Formula; Space group; Functional; Result
AcSI; P4/nmm; DFT-r2SCAN; "density 6.30 g/cm³; energy above competing phases 8 meV/atom; cohesive energy 4.84 eV/atom"
RbTlBaCr2O8; R3m; DD-r2SCANH with spin-orbit coupling; excess of the least direct gap over the band gap by DD-r2SCANH 0.06 eV